DFT results

formula  symmetry  method  energy of formation [eV per atom]
TaZr$_{4}$N$_{4}$  I4/m, No. 87  r²SCAN  -1.7
Pd$_{2}$Sr$_{2}$Sb  C2/c, No. 15  r²SCAN+rVV10  -0.9